Simulation summary

When Ba2MnInS5 (space group Cmc21) is calculated with r2SCAN+rVV10, the electron DOS mass m_de is 3.1 m_0, the CB effective density of states at room temperature is 1.4e+20 per cm³, the energy distance to the next-lowest conduction band with the same spin orientation is 0.13 eV, the hole effective mass is 5.2 m_0, the valence-band density-of-states effective mass is 8.3 m_0 and the effective DOS N_v (T = 300 K) is 6e+20 per cm³.

We ran DFT-r2SCAN on Ti₄AlSn₂N₂ (space group P6̄m2) and found that its elastic shear modulus is 82 GPa and its modulus of elasticity is 204 GPa.

When CdAlAsSe (space group R3m) is calculated with r2SCAN+rVV10, the √⟨u_c²⟩ of Cd at 298 K is 0.115 Å, the 298 K rms displacement ⟨u_⊥c²⟩^(1/2) of cadmium atoms is 0.141 Å, the √⟨u_c²⟩ of Al at 298 K is 0.102 Å, the 298 K rms displacement ⟨u_⊥c²⟩^(1/2) of aluminum atoms is 0.099 Å, the √⟨u_c²⟩ of As at 298 K is 0.103 Å and the 298 K rms displacement ⟨u_⊥c²⟩^(1/2) of arsenic atoms is 0.093 Å.

We ran DFT-r2SCAN on TaNi₆Zn (space group P4/mmm) (remark: metallic, and in good metals electrons carry most of the heat) and found that its Pugh ratio (K/G) is 2.21, its v_l is 5.68 km s⁻¹, its shear-wave speed c_s is 3.01 km s⁻¹, its average sound velocity is 3.37 km s⁻¹, its Debye temperature is 445 K and its minimum lattice thermal conductivity κ_min is 1.3 W/(m·K).

We ran r2SCAN+U on HgIn₂NpI₆ (space group R3) and found that its Np-projected spin moment magnitude from a calculation with spin-orbit coupling is 3.06 μB.

When MnSn (space group P6/mmm) is calculated with DFT-HSE06, the density of states within about 0.2 eV of the Fermi energy is 0.378 states/eV per atom, the spin polarisation of the electronic states near the Fermi level is -17.14 % and the largest atomic spin magnetic moment is 3.868 μB.

We ran DFT-r2SCAN on alpha-SrSi₂ and found that its Hill shear modulus is 35.32 GPa, its Hill Young's modulus E_H is 89.42 GPa, its stiffness matrix element C11 is 91.12 GPa, its stiffness matrix element C12 is 49.96 GPa, its stiffness matrix element C44 is 50.70 GPa and its VRH Poisson's ratio is 0.266.

We ran DFT-HSE06 on Ba₂Hf₃S₈ (space group C2/m) and found that its electronic contribution to the dielectric constant is 5.32, its refractive index n is 2.31, its linear birefringence is 0.226, its electronic zero-frequency reflectivity R(0) is 0.156 and its optical polarizability is 49.2 Å³ per formula unit.

We ran DFT-PBEsol on NbMo₄Si (space group Amm2) and found that its lowest optical phonon frequency at Γ (imaginary shown as negative) is 100.7 1/cm.

When P63/m Nb3Te4(10-10) on R-3c PrAlO3(10-14) is calculated with r2SCAN+rVV10 (remark: this method failed a lab check: work of separation), the ideal work of separation is 1.01 J/m^2.

We ran HSE06 with spin–orbit coupling on p-type conduction in β-HfB₂O₅ and found that its peak thermoelectric power factor per relaxation time at room temperature is 14 ×10¹⁰ W/(m K² s), its peak thermoelectric power factor per relaxation time at 600 K is 18 ×10¹⁰ W/(m K² s) and its peak thermoelectric power factor per relaxation time at 900 K is 18 ×10¹⁰ W/(m K² s).

When C2S2Cl4 (space group P21/c) is calculated with r2SCAN+rVV10, the compression modulus is 12 GPa.

We ran DFT-r2SCAN on ScAg₂Ga₂ (space group R3̄m) and found that its Drude plasma frequency is 4.93 eV, its Fermi-surface rms average of v_F is 7.32 ×10⁵ m/s, its λ × ρ_0 is 15.9 ×10⁻¹⁶ Ω m², its lowest free-carrier plasma energy is 4.22 eV, its maximum plasma frequency is 6.11 eV and its ρ_0λ along the best axis is 10.4 ×10⁻¹⁶ Ω m².

When Tl₂MgNp₃O₁₂ (space group P1̄) is calculated with r2SCAN+U, the net spin moment with SOC is 0.94 μB per formula unit.

When Fe₅CoNi₂ (space group I4/mmm) (+2% biaxial strain in the (001) plane) is calculated with DFT-PBEsol, the volume per atom is 11.1 Å3/atom.

When Ru₄FeAl₃ (space group P4/mmm) is calculated with DFT-r2SCAN, the enthalpy of formation is -0.56 eV/atom.